Calculated properties

compound & space group & theory & remark & result \\
\hline
Cr₂KRb₃O₅ & C2/c, no. 15 & PBE+U & - & magnetic moment 0.00 μB/formula unit \\
GaPd₂Te & Pmc2₁, no. 26 & r2SCAN & - & total magnetic moment 0.00 μB/formula unit \\
Ni₉Ca₂Sr & R3̄m, no. 166 & OFR2 & - & magnetic moment 2.50 μB/formula unit \\
Ge2MoCrTe6 & R3 & PBE & another spin order may be lower & magnetic moment 5.27 μB/formula unit \\
Rb2TeO3 & P21/c & r2SCAN & - & total spin moment 0.00 μB/formula unit \\
Cr₂GeVTe₆ & R3, no. 146 & r2SCAN+rVV10 & - & net magnetic moment 7.44 μB per formula unit \\
Pu₂KS₆ & Immm, no. 71 & r2SCAN & - & magnetic moment 9.0 μB/formula unit \\
Cr₂Zr₂Sc₄ON & I4/mmm, no. 139 & PBEsol+SOC & another spin order may be lower & magnetic moment per formula unit 5.45 μB \\